Crystal	Space group	System	Theory	MLIP harmonic C_V(298 K) [J/(mol K)]
ZrCr2ZnSe6	Pmc21	-	PET-OMat, harmonic, at constant volume, on a structure that the potential relaxed and DFT didn't	236
ZnAu6Mn	C2/m	-	PET-OMat, harmonic, at constant volume, on a structure that the potential relaxed and DFT didn't	196.0
Ti4N5	I4/m	-	a learned potential, harmonic, at constant volume, without any electrons' part, on a structure that the potential relaxed and DFT didn't	160.2
InRh3Ca2	R-3m	-	a learned potential, harmonic, at constant volume, without any electrons' part, on a structure that the potential relaxed and DFT didn't	142.8
Ba2S3	I41md	-	a learned potential, harmonic, at constant volume, without any electrons' part, on a structure that the potential relaxed and DFT didn't	117.0
Sc3BeB5	P-62m	-	a learned potential, harmonic, at constant volume, without any electrons' part, on a structure that the potential relaxed and DFT didn't	148.5
Sn2MgY3	Immm	-	PET-OMat, harmonic, at constant volume, on a structure that the potential relaxed and DFT didn't	144.6
SnSr3BaS5	P1	-	a learned potential, harmonic, at constant volume, on a structure that the potential relaxed and DFT didn't	237
TiNb2Te6	P-31m	-	a learned potential, harmonic, at constant volume, without any electrons' part, on a structure that the potential relaxed and DFT didn't	216.0
La2Sn2O5	P21/m	-	PET-MAD, harmonic, at constant volume, on a structure that the potential relaxed and DFT didn't	193.5
GaCd2AsS2	Cmc21	-	a learned potential, harmonic, at constant volume, on a structure that the potential relaxed and DFT didn't	138.0
Mg3Sr2O5	Cmcm	-	PET-MAD, harmonic, at constant volume, on a structure that the potential relaxed and DFT didn't	196
Ga2Cu3P4	Amm2	-	PET-MAD, harmonic, at constant volume, on a structure that the potential relaxed and DFT didn't	201.6
molybdenum dioxydifluoride (MoO2F2)	R3c	-	a learned potential, harmonic, at constant volume, on a structure that the potential relaxed and DFT didn't	92.5
In3La2N5	Pmn21	-	PET-MAD, harmonic, at constant volume, on a structure that the potential relaxed and DFT didn't	206
Cu4MoO5	I-4	-	PET-MAD, harmonic, at constant volume, on a structure that the potential relaxed and DFT didn't	201
Ru2AuAgSe5	Pca21	-	PET-MAD, harmonic, at constant volume, on a structure that the potential relaxed and DFT didn't	212.4
TiNiB6N6F6	P312	-	a learned potential, harmonic, at constant volume, without any electrons' part, on a structure that the potential relaxed and DFT didn't	276
HfY2Si	Pbcm	-	PET-OMat, harmonic, at constant volume, on a structure that the potential relaxed and DFT didn't	95.2
RuTi4Ge	P-3m1	-	PET-OMat, harmonic, at constant volume, on a structure that the potential relaxed and DFT didn't	138.6
RbH3P2O6	P-1	-	a learned potential, harmonic, at constant volume, on a structure that the potential relaxed and DFT didn't	163
rhodium monoboride (RhB)	P63/mmc	-	a learned potential, harmonic, at constant volume, without any electrons' part, on a structure that the potential relaxed and DFT didn't	39.2
SnMgTe2	R-3m	-	a learned potential, harmonic, at constant volume, without any electrons' part, on a structure that the potential relaxed and DFT didn't	97.2
RhAg2SiSe5	P21/m	-	PET-MAD, harmonic, at constant volume, on a structure that the potential relaxed and DFT didn't	209.7
FeCoSr4N4	P21/m	-	PET-OMat, harmonic, at constant volume, on a structure that the potential relaxed and DFT didn't	215
Ti3WMo2B4	Amm2	element: B	a learned potential, harmonic, at constant volume, on a structure that the potential relaxed and DFT didn't	189
PbTcNa2	P-6m2	-	PET-OMat, harmonic, at constant volume, on a structure that the potential relaxed and DFT didn't	96.8
gallium orthovanadate (GaVO4)	P21/c	-	a learned potential, harmonic, at constant volume, without any electrons' part, on a structure that the potential relaxed and DFT didn't	107.4
Y2TiN2	I4/mmm	-	PET-OMat, harmonic, at constant volume, on a structure that the potential relaxed and DFT didn't	104.5
ZnAg4S3	P21	-	PET-MAD, harmonic, at constant volume, on a structure that the potential relaxed and DFT didn't	189.6
zirconyl oxalate (ZrO(C2O4))	C2/c	-	PET-MAD, harmonic, at constant volume, on a structure that the potential relaxed and DFT didn't	123.2
InMgPbNaSe4	Imma	-	a learned potential, harmonic, at constant volume, on a structure that the potential relaxed and DFT didn't	192.8